Computed values

r²SCAN predicts that orthorhombic Pd2Ta (Immm) has an average energy of a set of vacancies of 2.08 eV.
r²SCAN gives orthorhombic Ge3RhRu2 (P2_12_12_1) an average energy of a set of vacancies of 0.84 eV.
r²SCAN predicts that tetragonal GeSbZr (P4/nmm) has an average energy of a set of vacancies of 2.33 eV.
r²SCAN gives orthorhombic Al5Cu5Pr2 (Pmmm) an average energy of a set of vacancies of 0.87 eV.